Calculated properties

a-O-Zr (33.3 at.% Zr, balance O), Os dopant on a Zr site by HSE06 (remark: this method missed its lab check; a learned potential made the glass) -> standard deviation over sites of the vertical level above valence band (charge +2 to +1) 0.43 eV, standard deviation over sites of the vertical level above valence band (charge +1 to +2) 0.37 eV, standard deviation over sites of the vertical level above valence band (charge +1 to 0) 0.37 eV, standard deviation over sites of the vertical level above valence band (charge 0 to +1) 0.36 eV, standard deviation over sites of the vertical level above valence band (charge 0 to -1) 0.28 eV, standard deviation over sites of the vertical level above valence band (charge -1 to 0) 0.34 eV
a-O-Ti (33.3 at.% Ti, balance O), C dopant on an O site by HSE06 (remark: this method missed its lab check; a learned potential made the glass) -> standard deviation over sites of the vertical level above valence band (charge +1 to +2) 0.31 eV, standard deviation over sites of the vertical level above valence band (charge +1 to 0) 0.21 eV, standard deviation over sites of the vertical level above valence band (charge 0 to +1) 0.33 eV, standard deviation over sites of the vertical level above valence band (charge -2 to -1) 0.36 eV